When Ca1 Ga1 Sn1 in No. 156 is calculated with r2SCAN+rVV10, the shear elastic modulus is 32 GPa and the elastic modulus is 79 GPa.